Computed values

With DFT-LDA, we obtain for MgBePb2P4 in I-4 a volume of the conventional unit cell of 360.6 Å³ and a number of formula units Z of 2. With SOGGA11, we obtain for Cu<sub>2</sub>SrGeS<sub>4</sub> in #121 a unit cell volume of 324.2 Å³, a number of atoms in the cell of 16 and a volume per atom of 20.26 Å³. Calculations on ordered Al<sub>0.5</sub>Ga<sub>0.5</sub>As in #123 with DFT (PBE) yield a volume of the conventional unit cell (4 atoms) of 76.83 Å³. With r2SCAN meta-GGA, we obtain for LaNbSi<sub>3</sub> in #194 a volume of the unit cell of 195.6 Å³, a number of atoms in the cell of 10 and a volume per atom of 19.56 Å³. Calculations on AlSb in #216 with PET-MAD-S 1.6+D3(BJ) (machine-learned potential) yield a volume of the unit cell (Z = 4) of 232.8 Å³. Calculations on Ag2SiS3 in C2/c with r2SCAN meta-GGA yield a volume of the unit cell (Z = 4) of 513.4 Å³. Calculations on MgNi in #123 with r2SCAN meta-GGA yield a unit-cell volume (Z = 1) of 27.34 Å³. Calculations on tetragonal SiS<sub>2</sub> in #122 with revPBE yield a cell volume V (Z = 4) of 290.8 Å³ and a volume per atom of 24.23 Å³.